r²SCAN+rVV10 predicts that trigonal Ta3SeBr7 [P3m1] has a hole mass (in the ab plane) of 6.5 m_e and a hole mass (along c) of 6.6 m_e.
r²SCAN predicts that orthorhombic antimony phosphate (SbPO4) [Cmcm] has a hole mass (along a) of 0.38 m_e, a hole mass (along c) of 0.78 m_e and a hole mass (along b) of 4.5 m_e.
r²SCAN+U gives monoclinic manganese gallium oxide Mn3Ga2O8 [C2/m] a hole mass (at 18° from the normal to the ab plane) of 1.2 m_e, a hole mass (at 18° from a) of 6.1 m_e and a hole mass (along b) of 12 m_e.
r²SCAN predicts that trigonal KIn(BF4)2 [P-3] has a hole mass (in the ab plane) of 4.1 m_e.
r²SCAN gives monoclinic (H3O)K(HSO4)2 [P21/c] a hole mass (along b) of 26 m_e.
r²SCAN+rVV10 gives rhombohedral sodium lanthanum indium bromide NaLaIn2Br6 [R3] a hole mass (in the ab plane) of 5.7 m_e and a hole mass (along c) of 3.4 m_e.
r²SCAN gives monoclinic cesium sodium magnesium oxide CsNaMgO2 [C2/c] a hole mass (along b) of 3.0 m_e, a hole mass (at 6° from a) of 3.5 m_e and a hole mass (at 6° from the normal to the ab plane) of 25 m_e.
r²SCAN+U+rVV10 gives triclinic cobalt iron oxide Co9FeO20 [P-1] a hole mass (along a) of 7.5 m_e.
r²SCAN+rVV10 gives monoclinic LaGeTe3 [P21/c] a hole mass (normal to the ab plane) of 0.45 m_e, a hole mass (along b) of 0.80 m_e and a hole mass (along a) of 1.9 m_e.
r²SCAN+rVV10 gives triclinic C22H18 [P-1] a hole mass (at 4° from c) of 3.6 m_e and a hole mass (at 18° from a) of 7.8 m_e.
r²SCAN predicts that Ba2Cu(PO4)2 [C2/m] has a hole mass (at 7° from a) of 8.7 m_e, a hole mass (along b) of 17 m_e and a hole mass (at 7° from the normal to the ab plane) of 32 m_e.
r²SCAN+rVV10 predicts that Ca6Bi3P [C2/m] has a hole mass (along b) of 1.9 m_e, a hole mass (at 4° from the normal to the bc plane) of 2.1 m_e and a hole mass (at 4° from c) of 4.5 m_e.
r²SCAN+rVV10 gives tetragonal Rb5Br4F [I4] a hole mass (in the ab plane) of 2.9 m_e and a hole mass (along c) of 7.5 m_e.
r²SCAN gives ilmenite-type sodium bismuthate a hole mass (in the ab plane) of 10 m_e and a hole mass (along c) of 17 m_e.
r²SCAN+rVV10 gives orthorhombic potassium gadolinium magnesium selenide KGdMgSe3 [Cmcm] a hole mass (along a) of 1.1 m_e, a hole mass (along b) of 1.6 m_e and a hole mass (along c) of 8.3 m_e.
r²SCAN+U predicts that triclinic rubidium vanadium molybdenum oxide RbV2MoO8 [P-1] has a hole mass (at 8° from b) of 1.7 m_e and a hole mass (at 8° from the normal to the bc plane) of 11 m_e.
r²SCAN predicts that monoclinic Ba2Yb(BO3)2Cl [P21/m] has a hole mass (along b) of 3.0 m_e and a hole mass (at 3° from a) of 7.7 m_e.
r²SCAN+U predicts that NiV2O6 [P-1] has a hole mass (at 17° from c) of 3.6 m_e, a hole mass (at 17° from a) of 5.5 m_e and a hole mass (at 7° from the normal to the ac plane) of 12 m_e.
r²SCAN gives rutile MgF2 [P42/mnm] a hole mass (in the ab plane) of 3.1 m_e and a hole mass (along c) of 3.7 m_e.
r²SCAN+rVV10 predicts that rhombohedral GdInPo2 [R-3m] has a hole mass (in the ab plane) of 0.28 m_e and a hole mass (along c) of 0.14 m_e.
r²SCAN+U gives monoclinic LaTi(PO4)2 [C2] a hole mass (along c) of 10 m_e.
r²SCAN+U+rVV10 predicts that monoclinic magnesium manganese chloride MgMnCl6 [C2] has a hole mass (at 5° from [101]) of 1.3 m_e, a hole mass (along b) of 4.1 m_e and a hole mass (at 5° from [10−1]) of 8.4 m_e.
r²SCAN+U predicts that orthorhombic LiMoSiO4 [Cmcm] has a hole mass (along b) of 2.6 m_e, a hole mass (along a) of 3.8 m_e and a hole mass (along c) of 6.4 m_e.
r²SCAN+U+rVV10 gives orthorhombic potassium titanium chloride K5TiCl8 [Cmmm] a hole mass (along b) of 15 m_e and a hole mass (along a) of 32 m_e.